At the DFT (r2SCAN) level, Nb3Mo3AlSn in R3 shows a cell volume (hexagonal axes, Z = 3) of 405.4 Å³.

According to DFT (r2SCAN), NaLiSe2 in P63/mmc has a unit cell volume of 178.4 Å³ and a number of atoms in the cell of 8.

According to r²SCAN+rVV10, Mo2CrMn3 in R-3m has a unit-cell volume (hexagonal axes) of 220.2 Å³ and a number of formula units Z of 3.

According to DFT (r2SCAN), LuZrInAl in P4mm has a volume of the unit cell of 86.47 Å³ and a number of atoms in the cell of 4.

At the hybrid DFT (HSE06) level, SrLaAlVO6 in I-4 shows a unit cell volume of 222.0 Å³ and a number of atoms in the cell of 20.

According to DFT (r2SCAN), FeCo5 in P-62m has a unit cell volume (Z = 1) of 65.21 Å³.

According to DFT (r2SCAN), Ni2Pd3Cu in P4/mmm has a cell volume of 78.24 Å³ and a number of atoms in the cell of 6.

According to SevenNet-0 (machine-learned potential), Fe2CoNi5 in Pmmm has a volume of the conventional unit cell (Z = 1) of 88.40 Å³.